Computed values

## ZrPd$_4$Pt$_4$ (Cm, No. 8)
EAM (force field) results
unit cell volume (18 atoms): 283.5 Å³

## BaSrHf2O6 (Cmmm)
MACE-MPA-0 (machine-learned potential) results
cell volume: 289.9 Å³
number of atoms in the cell: 20

## Ba$_2$LuNbO$_6$ (Fm$\bar{3}$m, No. 225)
DFT-PBE results
unit cell volume (Z = 4): 599.5 Å³
volume per atom: 14.99 Å³

## GeSi$_5$C$_5$Sn (Pm, No. 6)
SevenNet-l3i5 (machine-learned potential) results
unit-cell volume (12 atoms): 150.7 Å³

## BaCuGe (P6$_3$/mmc, No. 194)
DFT-r2SCAN results
unit cell volume: 155.9 Å³
number of formula units Z: 2
volume per atom: 25.98 Å³

## LiAgAlBS$_4$ (I$\bar{4}$, No. 82)
DFT-r2SCAN results
volume of the unit cell: 285.6 Å³
number of formula units Z: 2

## Be$_6$P$_2$BiAs (Fmm2, No. 42)
SevenNet-0 (machine-learned potential) results
unit-cell volume: 601.9 Å³
number of formula units Z: 4
volume per atom: 15.05 Å³

## SrAl2Te4 (I422)
DFT-PBEsol results
conventional cell volume (Z = 2): 446.2 Å³

## AlCu (R$\bar{3}$m, No. 166)
DFT-PBEsol results
volume of the unit cell (hexagonal axes): 79.93 Å³
number of formula units Z: 3
volume per atom: 13.32 Å³

## Pb$_2$SnGeS$_6$ (Amm2, No. 38)
DFT-PBEsol results
conventional cell volume (20 atoms): 549.1 Å³
volume per atom: 27.45 Å³

## MgW$_2$O$_6$ (Pmn2$_1$, No. 31)
r²SCAN+U results
conventional cell volume (18 atoms): 208.3 Å³
volume per atom: 11.57 Å³

## RuCu (P$\bar{6}$m2, No. 187)
DFT-PBEsol results
cell volume V: 25.21 Å³
number of atoms in the cell: 2